Computed values

zirconium oxysulfide (P213) / r2SCAN+rVV10 / magnetic moment: 0.00 μB per formula unit
ThCoSi (Immm) / GGA-PBE / net magnetic moment: 0.00 μB/formula unit